DFT results

Within r²SCAN+U, SrZnCo(PO4)2 (space group P-1) is found to have a net moment per formula unit of 0.00 μB.